Computed values

## VRe2 (space group Fd-3m)
DFT-r2SCAN results
remark: doubtful
bulk modulus B0: 263 GPa

## Sr4CaAu2O8 (space group I4/mmm, no. 139)
DFT-r2SCAN results
bulk modulus B0: 103 GPa

## Ba2OsBiO6 (space group R-3, no. 148)
MACE-MPA-0 (machine-learned potential) results
remark: doubtful: the cell is unstable against strain in DFT
bulk modulus B0: 130 GPa

## Li4MoO5 (space group I4, no. 79)
r²SCAN+U results
bulk modulus B0: 75 GPa